compound  symmetry  system  method  remark  surface formation energy [J m-2]
LaNiBN(110) surface  P4/nmm  no spin  DFT (r2SCAN)  -  1.17
Tb6IrSe5(010) surface  C2/m  -  DFT (r2SCAN)  -  0.83
antimony(III) selenide(010) surface  P21/m  4.0 Å film  DFT-PBEsol  -  0.19
Ru2CoAl2  I4/mmm  (001) surface, 14.0 Å film  DFT (r2SCAN)  -  1.33
ErCo3Si2(130) surface  Imma  no spin  DFT (r2SCAN)  -  2.43
Sc5SiTe5(101) surface  C2/m  -  r²SCAN+rVV10  -  0.64
tetragonal dimanganese boride(332) surface  -  -  DFT (r2SCAN)  -  2.61
EuAuIn4(001) surface  Cmcm  terminated by a half layer of EuAuIn over In  DFT (r2SCAN)  -  0.74
FePt5(010) surface  Cmmm  -  r²SCAN+rVV10  -  2.28
Mg2Rh3Zn(001) surface  Cmmm  terminated by a half layer of Rh over Mg2Zn  DFT (r2SCAN)  -  1.99
Mn3Fe3Ni4(110) surface  P4/mmm  6.9 Å film  MEAM (force field)  -  1.92
MgIn3Sb3Te(10-11) surface  R3m  -  r²SCAN+rVV10  -  0.62
Nb4Mo(100) surface  I4/m  10.9 Å film  optB88-vdW  doubtful: it includes the strain energy of another functional's geometry  2.80
Ho3Co4Ga4(332) surface  I-43m  no spin  DFT (r2SCAN)  -  1.70
Tl2HgSnTe4(100) surface  I-42m  8.4 Å film  PET-OMAD-S (machine-learned potential)  -  0.18
Nb4B2SnAs  P-6m2  (11-20) surface, 5.0 Å film  DFT (r2SCAN)  -  2.49